Calculated properties

At the DFT-r2SCAN level, Sr3Mg7Zn4 (space group C2/m) shows a plasma frequency of 3.73 eV, an RMS Fermi velocity of 4.83 ×10⁵ m/s, a ρ<sub>0λ</sub> product of 18.5 ×10⁻¹⁶ Ω m², a smallest principal plasma frequency of 3.11 eV, a largest intraband plasma frequency of 4.53 eV and a ρλ product along the best axis of 13.3 ×10⁻¹⁶ Ω m².
At the r2SCAN+rVV10 level, Hf3Te2 (space group I4/mmm) shows a plasma frequency of 3.09 eV, an RMS Fermi velocity of 4.92 ×10⁵ m/s, a ρ<sub>0λ</sub> product of 26.2 ×10⁻¹⁶ Ω m², a smallest principal plasma frequency of 1.29 eV, a largest intraband plasma frequency of 3.67 eV and a ρλ product along the best axis of 18.5 ×10⁻¹⁶ Ω m².
At the r2SCAN+rVV10 level, KBi<sub>2</sub>Cl<sub>8</sub> (space group Cmmm) shows a plasma frequency of 2.25 eV, an RMS Fermi velocity of 11.4 ×10⁵ m/s, a ρ<sub>0λ</sub> product of 111 ×10⁻¹⁶ Ω m², a smallest principal plasma frequency of 0.05 eV, a largest intraband plasma frequency of 3.89 eV and a ρλ product along the best axis of 37.0 ×10⁻¹⁶ Ω m².
According to DFT-r2SCAN, Ca<sub>2</sub>Ni<sub>4</sub>InSi<sub>3</sub> (space group P-4m2) has a plasma frequency of 4.57 eV, an RMS Fermi velocity of 4.66 ×10⁵ m/s, a ρ<sub>0λ</sub> product of 11.5 ×10⁻¹⁶ Ω m², a smallest principal plasma frequency of 3.95 eV, a largest intraband plasma frequency of 4.86 eV and a ρλ product along the best axis of 9.75 ×10⁻¹⁶ Ω m².
At the DFT-r2SCAN level, SrAg<sub>2</sub>AuIn (space group Imm2) shows a plasma frequency of 5.32 eV, an RMS Fermi velocity of 9.00 ×10⁵ m/s, a ρ<sub>0λ</sub> product of 16.0 ×10⁻¹⁶ Ω m², a smallest principal plasma frequency of 4.69 eV, a largest intraband plasma frequency of 5.74 eV and a ρλ product along the best axis of 14.0 ×10⁻¹⁶ Ω m².
According to DFT-r2SCAN, MgTaMn<sub>4</sub> (space group F-43m) has a plasma frequency of 2.36 eV, an RMS Fermi velocity of 2.50 ×10⁵ m/s and a ρ<sub>0λ</sub> product of 23.5 ×10⁻¹⁶ Ω m².
At the DFT-r2SCAN level, Mg3Al2 (space group P4132) shows a plasma frequency of 5.23 eV, an RMS Fermi velocity of 7.52 ×10⁵ m/s and a ρ<sub>0λ</sub> product of 14.6 ×10⁻¹⁶ Ω m².
According to r2SCAN+rVV10, Ca<sub>3</sub>Bi<sub>5</sub> (space group I-4m2) has a plasma frequency of 3.22 eV, an RMS Fermi velocity of 5.29 ×10⁵ m/s, a ρ<sub>0λ</sub> product of 28.6 ×10⁻¹⁶ Ω m², a smallest principal plasma frequency of 2.22 eV, a largest intraband plasma frequency of 3.62 eV and a ρλ product along the best axis of 23.5 ×10⁻¹⁶ Ω m².